{"formula": "InAl5N6 (indium aluminum nitride)", "sg": "No. 146", "xc": "DFT (PBEsol)", "unit cell volume (hexagonal axes) [Å³]": 403.1, "number of formula units Z": 3}
{"formula": "W2SeO5", "sg": "I4/mmm", "xc": "DFT (r2SCAN)", "volume of the unit cell (Z = 2) [Å³]": 250.3}
{"formula": "PbBaZr2O6 (lead barium zirconium oxide)", "sg": "No. 123", "xc": "DFT (PBEsol)", "cell volume [Å³]": 144.3, "number of formula units Z": 1}
{"formula": "Zr4GaC2Sb", "sg": "No. 187", "xc": "DFT (r2SCAN)", "conventional cell volume (Z = 1) [Å³]": 139.8}